PbMg2Cl6 (P-31m)
functional: r2SCAN
volume of the unit cell: 225.6 Å³
number of formula units Z: 1
volume per atom: 25.07 Å³

hexagonal Tl3BO3 (thallium(I) orthoborate) (P63/m)
functional: r2SCAN
volume of the conventional unit cell (14 atoms): 281.0 Å³

monoclinic Bi4O3S3 (C2)
functional: PBE+D3(BJ)
unit cell volume: 414.9 Å³
number of atoms in the cell: 20

tetragonal ordered Hf0.5Ti0.5O2 (I-4m2)
functional: LDA
conventional cell volume: 148.0 Å³
number of atoms in the cell: 12
volume per atom: 12.33 Å³

orthorhombic FeCu2SiTe4 (Fmm2)
functional: PBEsol
cell volume (Z = 4): 811.1 Å³

triclinic PtNiRh3Ir2 (P-1)
functional: PBEsol
conventional cell volume (Z = 2): 188.8 Å³

orthorhombic La3P2Se (Immm)
functional: r2SCAN
volume of the conventional unit cell (Z = 2): 336.7 Å³

orthorhombic SnPdY2 (Amm2)
functional: HSE06
unit cell volume (8 atoms): 201.4 Å³

tetragonal SbTe4 (P4/mcc)
functional: PBEsol
unit cell volume: 319.4 Å³
number of atoms in the cell: 10

AgBiP2Se6 (R-3)
functional: revTPSS
cell volume (hexagonal axes): 1640 Å³
number of atoms in the cell: 60

BiSeI (Pnma)
functional: r2SCAN+D3(BJ)
cell volume: 398.2 Å³
number of formula units Z: 4
volume per atom: 33.18 Å³

orthorhombic Al2InP3 (Imm2)
functional: PBE
unit cell volume (12 atoms): 270.3 Å³

monoclinic AlInPSb (Cm)
functional: PET-OMAD-S (machine-learned potential)
cell volume V: 430.2 Å³
number of formula units Z: 4

rhombohedral Tl3AsSe3 (thallium arsenic selenide) (R3m)
functional: r2SCAN
unit cell volume (hexagonal axes, 21 atoms): 632.9 Å³

orthorhombic HfTa2C3 (Immm)
functional: rev-vdW-DF2
unit cell volume: 137.9 Å³
number of atoms in the cell: 12

fcc Ir (Fm-3m)
functional: revPBE+D3
volume of the unit cell (4 atoms): 55.96 Å³

orthorhombic CuIrB (Fdd2)
functional: PET-MAD-S 1.6 (machine-learned potential)
cell volume V (Z = 16): 560.7 Å³
volume per atom: 11.68 Å³

orthorhombic AlTiO3 (Pnma)
functional: r2SCAN
unit cell volume: 179.0 Å³
number of formula units Z: 4

rhombohedral ordered MgIn0.5Ga1.5O4 (R-3m)
functional: SevenNet-l3i5 (machine-learned potential)
volume of the conventional unit cell (hexagonal axes, 42 atoms): 479.0 Å³
volume per atom: 11.41 Å³

rhombohedral InAlPBi (R3m)
functional: PBEsol
conventional cell volume (hexagonal axes, Z = 3): 341.1 Å³
volume per atom: 28.43 Å³

tetragonal Ni2ErSi2 (I4/mmm)
functional: PBEsol
cell volume: 144.8 Å³
number of formula units Z: 2

cubic ZrS2 (zirconium(IV) sulfide) (Fm-3m)
functional: PBEsol
cell volume V (Z = 4): 238.3 Å³

monoclinic NpCuBaS4 (P21/m)
functional: r2SCAN
volume of the unit cell: 316.8 Å³
number of atoms in the cell: 14

Sr4P3 (I-43d)
functional: PET-OMat-S (machine-learned potential)
volume of the unit cell (Z = 4): 802.5 Å³
volume per atom: 28.66 Å³